First-principles data

Crystal & Space group & Theory & Result \\
\hline
cubic Hf3 O8 Si1 & P-43m & r²SCAN & lowest optical-branch frequency at the BZ center (negative for an imaginary mode) 87.05 cm⁻¹; direction-averaged CLTE at 300 K 5.728 ×10⁻⁶ K⁻¹; heat-capacity-weighted average of the mode Grüneisen parameters at 300 K 1.588; Cp (300 K) 211.3 J/(mol K); S at 298.15 K 197.8 J/(mol K) \\
monoclinic In1 O4 V1 & P21 & r2SCAN, harmonic, at constant volume & harmonic heat capacity C_V at 298 K (r2SCAN) 110.4 J/(mol K) \\